Simulation summary

- monoclinic BiRb2S4Y (space group P2/m): r²SCAN cell volume V 225.2 Å³, number of formula units Z 1
- orthorhombic MgPd2Sc (space group Cmmm): PBEsol cell volume V 265.2 Å³, number of atoms in the cell 16, volume per atom 16.58 Å³
- hexagonal Mn2Nb (space group P6_3/mmc): PBEsol cell volume V (Z = 4) 152.5 Å³
- orthorhombic Se4SnSr3 (space group Cmc2_1): r²SCAN+rVV10 cell volume V (Z = 4) 964.5 Å³